Computed values

[DFT (PBEsol)] La₂H₅ in I4₁/amd, #141, (110) facet, thickness t = 7.8 Å: slab thickness d between the centres of the outermost atoms = 6.089 Å, closest atom–atom distance = 2.262 Å